{"formula": "ordered LuFe2Sn0.5Ge0.5Si", "sg": "No. 38", "xc": "r2SCAN", "magnetic moment [μB/atom]": 1.0}
{"formula": "Cr2Fe21B6", "sg": "Fm-3m", "xc": "r2SCAN", "magnetic moment [μB/atom]": 1.5}
{"formula": "CoNi15Ge4", "sg": "P4/mmm", "xc": "r2SCAN", "magnetic moment [μB/atom]": 0.3}
{"formula": "stannite Cu2MnSnSe4", "sg": "I-42m", "case": "+2% biaxial strain in the (001) plane, other dimensions held", "xc": "PBEsol", "magnetic moment [μB/atom]": 0.6}
{"formula": "PaIn2Hg2I6", "sg": "No. 12", "xc": "r2SCAN+rVV10", "magnetic moment [μB/atom]": 0.0}
{"formula": "Mn4Rh4Pt5", "sg": "I4/m", "xc": "r2SCAN", "magnetic moment [μB/atom]": 0.0}
{"formula": "ordered Sn0.5Ge0.5F4", "sg": "No. 12", "xc": "r2SCAN", "magnetic moment [μB/atom]": 0.0}
{"formula": "VNb3Se8", "sg": "No. 166", "xc": "r2SCAN+rVV10", "magnetic moment [μB/atom]": 0.0}